- La2AlGe2 (C2/c), (20-1) surface plane: RPBE energy of nitrogen adsorption with the revised Perdew–Burke–Ernzerhof (RPBE) functional -1.26 eV
- germanium(IV) sulfide (P4_2/nmc), (001) surface plane: r2SCAN+rVV10 surface electron affinity at the semilocal level 4.32 eV, surface IE (semilocal DFT) 5.92 eV
- Ti7Ni3 (P4/mmm), double counting: fixed, bands: r2scan, kelvin: 600: r2SCAN+DMFT at 600 K with a fixed double counting DMFT magnetic-ion character of the band-edge states (lesser of the two edge values, 0 if there is no gap or a broad band defines it) 0.00 %
- wurtzite beryllium selenide (P6_3mc): r2SCAN+rVV10 heat of formation -0.9 eV/atom
- Mo5Mn5Si6 (Amm2): r2SCAN with spin–orbit coupling anisotropy energy E_ani 0.13 meV per magnetic atom, hardness parameter κ 1.08, upper bound on (BH)_max 106 kJ/m³, spin magnetisation 0.73 T
- CoPtSbO6 (P-31c): r2SCAN+U Sb 5p PDOS per atom integrated over occupied states 1.0, Sb 5p-band center vs. EF (occupied states) -5.40 eV, O 2p PDOS per atom integrated over occupied states 4.9, O 2p-band center vs. EF (occupied states) -3.49 eV
- K3BaPr4CuSeS8 (Pmm2): r2SCAN+rVV10 (remark: 4f levels left out) calculated Kane energy EP of the lowest direct interband transition 0.00 eV
- CaPdZn (Imma): PBEsol polycrystalline longitudinal sound velocity 4.340 km s⁻¹, transverse sound velocity vt of the polycrystalline aggregate 2.134 km s⁻¹, θD from elastic constants 270.3 K
- ScPdNi4 (F-43m), -1.5% strain applied along the [110] axis: SevenNet-0 (machine-learned potential) E_strain 1.271 meV per atom, stress along the uniaxial loading direction (positive for tension) -2.108 GPa
- Sc4Pd2Ag (R-3m): r2SCAN B0 89 GPa
- NbCo3Al2 (P4/mmm): r2SCAN B0 161 GPa
- α-quartz germanium oxide, diffusion of interstitial Ni, +2 charge state, unpaired electrons: 2: r2SCAN E_mig along [0 0 1] 0.16 eV, upper bound for the barrier height of long-range 3-D migration 1.35 eV